DFT results

Within r²SCAN, CuPt₄Sr₂Ge₃ (P-4m2, tetragonal) is found to have an ε′(633 nm) of -6.4 and an ε_2 at 633 nm of 11.

Within r2SCAN+rVV10, ScTe (P4/nmm, tetragonal) is found to have an ε′(633 nm) of 3.2 and an ε_2 at 633 nm of 4.2.

Within r²SCAN, MgRhIr2B (P4/mmm) is found to have an ε′(633 nm) of 8.9 and an ε_2 at 633 nm of 25.

ScBaSb (I4/mmm, tetragonal) was studied in r2SCAN+rVV10, where its ε′(633 nm) equals 10 and its ε_2 at 633 nm equals 7.5.

Within r²SCAN, ZnPd₂IrSc₄ (R-3m, rhombohedral) is found to have an ε′(633 nm) of -2.0 and an ε_2 at 633 nm of 9.9.

Within r²SCAN, Zn₅PdBa₂ (Cmcm, orthorhombic) is found to have an ε′(633 nm) of -10 and an ε_2 at 633 nm of 17.

Zr6ZnGa5 (Immm) was studied in r²SCAN, where its ε′(633 nm) equals 1.5 and its ε_2 at 633 nm equals 19.

Ni₉Zr₂Sc (P4/mmm, tetragonal) was studied in r²SCAN, where its ε′(633 nm) equals 6.0 and its ε_2 at 633 nm equals 48.

Within r²SCAN, NiFe₂MnN (P4/mmm, tetragonal) is found to have an ε′(633 nm) of 6.0 and an ε_2 at 633 nm of 15.

Within r²SCAN, SnZnRh₂ (Fm-3m, cubic) is found to have an ε′(633 nm) of 3.6 and an ε_2 at 633 nm of 16.

Zn₄Au₂Y (Cmmm, orthorhombic) was studied in r²SCAN, where its ε′(633 nm) equals -6.5 and its ε_2 at 633 nm equals 16.

YPt2ZnGa (I-4m2) was studied in r²SCAN, where its ε′(633 nm) equals -9.7 and its ε_2 at 633 nm equals 12.